Sc2TcBe (Fm-3m) / anisotropic Eliashberg theory in r2SCAN / anisotropic Eliashberg T_c (r2SCAN) 3.6 K
LiTi2Rh4In (No. 123) / anisotropic Eliashberg theory in r2SCAN / anisotropic Eliashberg T_c (r2SCAN) 0.0 K
LiMg2Al2B10 (No. 191) / anisotropic Eliashberg theory in r2SCAN / anisotropic Eliashberg T_c (r2SCAN) 17.0 K
Tl3Se2 (No. 166) / anisotropic Eliashberg theory in r2SCAN / anisotropic Eliashberg T_c (r2SCAN) 2.8 K
D023-ZrGa3 / anisotropic Eliashberg theory in r2SCAN / anisotropic Eliashberg T_c (r2SCAN) 0.0 K
Zr3NbGa2 (No. 164) / anisotropic Eliashberg theory in r2SCAN / anisotropic Eliashberg T_c (r2SCAN) 4.8 K
CaC6 (No. 191) / anisotropic Eliashberg theory in r2SCAN / anisotropic Eliashberg T_c (r2SCAN) 19.1 K [experiment: CaC6 (R-3m): superconducting temperature 11.5 K (highest reported value)]
Hf3Si2 (No. 127) / anisotropic Eliashberg theory in r2SCAN / anisotropic Eliashberg T_c (r2SCAN) 0.4 K